DFT results

At the DFT (r2SCAN) level, Mg₄In₇Bi [C2/m] shows a distance between the nearest magnesium and indium atoms of 3.07 Å, a minimum In–In interatomic distance of 3.11 Å and a distance between the nearest indium and bismuth atoms of 3.15 Å.
According to HSE06 + spin-orbit coupling, mobile holes (h⁺) in Ba₃Y₂O₆ [I4/mmm] has a Seebeck coefficient at 300 K and a carrier concentration of 1e+18 cm⁻³ of 572 μV/K, a Seebeck coefficient at 300 K and a carrier concentration of 1e+19 cm⁻³ of 374 μV/K, a Seebeck coefficient at 300 K and a carrier concentration of 1e+20 cm⁻³ of 180 μV/K and a Seebeck coefficient at 300 K and a carrier concentration of 1e+21 cm⁻³ of 88 μV/K.